Calculated properties

r²SCAN run on La5NiZn4 (P4/mmm) finished: resistivity times mean free path along worst axis = 20.5 ×10⁻¹⁶ Ω m²
r²SCAN run on Pd8ZnSb2 (C2/m) finished: resistivity times mean free path along worst axis = 16.5 ×10⁻¹⁶ Ω m²
r²SCAN run on Pd8ZnSe2 (Cm) finished: resistivity times mean free path along worst axis = 28.0 ×10⁻¹⁶ Ω m²
r²SCAN run on Ti2CuZn (P4/mmm) finished: resistivity times mean free path along worst axis = 10.5 ×10⁻¹⁶ Ω m², spin polarisation of current = -15 %
r²SCAN run on NiPd2Cu (P4/mmm) finished: resistivity times mean free path along worst axis = 10.5 ×10⁻¹⁶ Ω m², spin polarisation of current = 41 %
r²SCAN run on Mn4FeNi15 (P4/mmm) finished: resistivity times mean free path along worst axis = 12.1 ×10⁻¹⁶ Ω m², spin polarisation of current = 62 %
r²SCAN run on Co3Rh2 (C2/m) finished: resistivity times mean free path along worst axis = 8.23 ×10⁻¹⁶ Ω m², spin polarisation of current = 6 %
r²SCAN run on Zr2NbCu (P4/mmm) finished: resistivity times mean free path along worst axis = 11.9 ×10⁻¹⁶ Ω m²
r²SCAN run on V2IrSi (Immm) finished: resistivity times mean free path along worst axis = 27.7 ×10⁻¹⁶ Ω m²
r²SCAN run on Pd9Sb2Te (P4/mmm) finished: resistivity times mean free path along worst axis = 16.0 ×10⁻¹⁶ Ω m²
r²SCAN run on FeGaGe (Fddd) finished: resistivity times mean free path along worst axis = 37.9 ×10⁻¹⁶ Ω m²
r²SCAN run on La4ZnGaO (Cmcm) finished: resistivity times mean free path along worst axis = 28.9 ×10⁻¹⁶ Ω m²
r²SCAN+U run on Mn3Cr5O16 (Cm) finished: resistivity times mean free path along worst axis = 245 ×10⁻¹⁶ Ω m², spin polarisation of current = 100 %
r²SCAN run on Mo4Rh3Ir2 (C2/m) finished: resistivity times mean free path along worst axis = 15.5 ×10⁻¹⁶ Ω m²
r²SCAN run on Co2NbGa (P6_3/mmc) finished: resistivity times mean free path along worst axis = 50.1 ×10⁻¹⁶ Ω m²
r²SCAN run on Mg2AuZn (P2_1/m) finished: resistivity times mean free path along worst axis = 15.5 ×10⁻¹⁶ Ω m²
r²SCAN run on Sr8AuGa2 (Cm) finished: resistivity times mean free path along worst axis = 80.3 ×10⁻¹⁶ Ω m², spin polarisation of current = 45 %
r²SCAN run on Zn2Ga3Al2 (Immm) finished: resistivity times mean free path along worst axis = 12.6 ×10⁻¹⁶ Ω m²
r²SCAN+rVV10 run on La4OsRhCl2 (P2/m) finished: resistivity times mean free path along worst axis = 171 ×10⁻¹⁶ Ω m²
r²SCAN run on Ir2AuGa2 (P4/mbm) finished: resistivity times mean free path along worst axis = 14.6 ×10⁻¹⁶ Ω m²
r²SCAN+rVV10 run on Tl4VSe4 (I-42m) finished: resistivity times mean free path along worst axis = 154 ×10⁻¹⁶ Ω m², spin polarisation of current = 100 %
r²SCAN run on Y2ScRhPd2Sn3 (Amm2) finished: resistivity times mean free path along worst axis = 55.6 ×10⁻¹⁶ Ω m²
r²SCAN run on TaFe2Ni (P4/mmm) finished: resistivity times mean free path along worst axis = 14.0 ×10⁻¹⁶ Ω m², spin polarisation of current = -53 %
r²SCAN run on Ca4HgCdPb2 (R-3m) finished: resistivity times mean free path along worst axis = 177 ×10⁻¹⁶ Ω m²
r²SCAN run on ThRh2B2C (I4/mmm) finished: resistivity times mean free path along worst axis = 22.8 ×10⁻¹⁶ Ω m²
r²SCAN run on Mg9AgIn2 (P4/mmm) finished: resistivity times mean free path along worst axis = 13.0 ×10⁻¹⁶ Ω m²
r²SCAN run on La4Rh2Pd5 (P2/m) finished: resistivity times mean free path along worst axis = 36.4 ×10⁻¹⁶ Ω m²
r²SCAN run on Hf2Ga2Al (C2/m) finished: resistivity times mean free path along worst axis = 30.0 ×10⁻¹⁶ Ω m²
r²SCAN run on PdPt6Zn5 (Immm) finished: resistivity times mean free path along worst axis = 14.9 ×10⁻¹⁶ Ω m²
r²SCAN run on FeCo7 (P4/mmm) finished: resistivity times mean free path along worst axis = 9.12 ×10⁻¹⁶ Ω m², spin polarisation of current = 58 %
r²SCAN run on Ca2Pd3ZnAs4 (P-4m2) finished: resistivity times mean free path along worst axis = 32.0 ×10⁻¹⁶ Ω m²
r²SCAN run on La2AgSn (P4/mmm) finished: resistivity times mean free path along worst axis = 25.3 ×10⁻¹⁶ Ω m², spin polarisation of current = -15 %